AuInS$_{2}$ (Pccm); HSE06; theoretical band gap 2.06 eV